According to HSEsol, Ca2Co3Cd (R-3m) (remark: doubtful) has a unit-cell volume (hexagonal axes) of 340.9 Å³, a number of formula units Z of 3 and a volume per atom of 18.94 Å³.